## KAgCO$_{3}$ (space group Pcca)
r2SCAN meta-GGA results
remark: without LO-TO splitting
ω$_{max}$(Γ): 1554 cm⁻¹

## Ca$_{5}$NbN$_{5}$ (space group Cm)
HSE06 hybrid DFT results
calculated energy gap: 1.55 eV